| Compound | Symmetry | Method | Remark | Result |
|---|---|---|---|---|
| Sr2RhPt3Si4 | P-4m2 | HSE | - | unit-cell volume (10 atoms) 178.3 Å³; volume per atom 17.83 Å³ |
| BaSrTe₄Ti | P2₁/m | HSE | - | unit-cell volume (14 atoms) 521.6 Å³ |
| Ba₂Lu₂O₄Te | P2₁/c | GGA-PBE | - | unit-cell volume (Z = 2) 403.6 Å³; volume per atom 22.42 Å³ |
| IrLi₄O₄ | C2/m | r²SCAN | not the ground state | unit-cell volume 217.6 Å³; number of atoms in the cell 18 |
| MgMn₂MoO₆ | R3̄m | r2SCAN+U | - | unit-cell volume (hexagonal axes, 30 atoms) 329.4 Å³; volume per atom 10.98 Å³ |
| N₃SrW | P2₁/c | r²SCAN | - | unit-cell volume 297.2 Å³; number of formula units Z 4; volume per atom 14.86 Å³ |
| HfTa2C3 | Immm | DFT-LDA | - | unit-cell volume (Z = 2) 133.0 Å³; volume per atom 11.08 Å³ |
| MoTa₂ | I4/mmm | r2SCAN+rVV10 | - | unit-cell volume 101.8 Å³; number of formula units Z 2 |
| MoO₄Ta | Pm | rev-vdW-DF2 | - | unit-cell volume 71.73 Å³; number of atoms in the cell 6 |
| FeMnZn₄ | Immm | HSE12 | - | unit-cell volume 177.0 Å³; number of formula units Z 2; volume per atom 14.75 Å³ |
| BaFPRu | P4/nmm | r²SCAN | - | unit-cell volume (8 atoms) 156.0 Å³ |
| CrO₄Ru | P4̄2₁m | r2SCAN+U | - | unit-cell volume (Z = 2) 122.5 Å³ |
| WS3 | P4/nmm | GFN1-xTB (tight binding) | doubtful: it relaxed to a cell whose proportions differ from the given one's by over 8% | unit-cell volume 215.4 Å³; number of atoms in the cell 8 |
| O₉Ta₂V₄ | P3̄c1 | r2SCAN+U | - | unit-cell volume 333.0 Å³; number of atoms in the cell 30 |
| hcp Y | - | GGA-PBEsol | - | unit-cell volume 62.35 Å³; number of atoms in the cell 2 |
| AlIrLa | P6̄2m | r2SCAN+rVV10+SOC | - | unit-cell volume 186.2 Å³; number of formula units Z 3 |
| B₃GeK | R3̄m | r²SCAN | - | unit-cell volume (hexagonal axes, Z = 6) 402.9 Å³ |
| Al₅TaTi₄ | P4/mmm | r²SCAN | - | unit-cell volume 161.5 Å³; number of formula units Z 1 |
| Hg2GeBi4 | Pm | r2SCAN+rVV10 | - | unit-cell volume 1763 Å³; number of formula units Z 8 |
| CLu₂N₂O₂ | P3̄m1 | GGA-PBEsol | - | unit-cell volume (7 atoms) 90.94 Å³ |
| CoFePt2Ni4 | Pmmm | EAM (force field) | - | unit-cell volume (Z = 1) 92.65 Å³ |
| ScTi2InN | P4/mmm | GGA-PBEsol | - | unit-cell volume (Z = 1) 76.12 Å³ |
| Br₆Cs₂Th | Fm3̄m | r²SCAN | - | unit-cell volume 1452 Å³; number of formula units Z 4 |
| CuGaSe₂ | I4̄2m | PET-MAD-S 1.6 (machine-learned potential) | - | unit-cell volume 381.9 Å³; number of atoms in the cell 16; volume per atom 23.87 Å³ |